O6RuSnSr2 [C2/m] by DFT (r2SCAN) (remark: another spin order may be lower) -> net magnetic moment 2.0 μB per formula unit
BiFeO6PbTi [Imm2] by mBJ (remark: other calculations of this phase find no net moment) -> net magnetic moment 5.0 μB per formula unit